Calculated properties

Compound	Space group	Theory	DOS at EF [per eV per atom]
Ba2Sn8Bi	P-1	r2SCAN	0.41
Cu2MnAl Heusler alloy	Fm-3m	r2SCAN	0.30
Zr2Ni4GaAl	P-3m1	r2SCAN	0.68
BiN3Sc4	P6_3/mmc	r2SCAN	0.32
LaRh3Sn2	P6mm	r2SCAN	0.29
Sc4RhZn2In	R-3m	r2SCAN	0.56
Bi3In3La2	Pmmm	r²SCAN+rVV10	0.45
NiTiY	P4/nmm	r2SCAN	0.99
Ag2Br8MnPb	P2/m	r²SCAN+U+rVV10	0.58
Ca2GeNSr	P4/mmm	r2SCAN	0.59
NiY4Zn3	P4/mmm	r2SCAN	0.75
Fe5Nb4Zn	P4/mmm	r2SCAN	0.54
SrPF	Cmcm	r2SCAN	0.14
Hf5Zr3	Pmm2	r2SCAN	0.68
Pd6S	P-31c	r2SCAN	0.57
Mg4Y5Zn	P4/mmm	r2SCAN	0.85